{"compound": "Cs4TlF5", "space_group": "I4", "method": "HISS", "calculated VBM–CBM gap [eV]": 6.33}
{"compound": "CaMg3", "space_group": "Cmcm, #63", "method": "DFT-r2SCAN", "interband imaginary permittivity ε″ at 3 eV": 3.3, "interband imaginary permittivity ε″ at 5 eV": 2.2}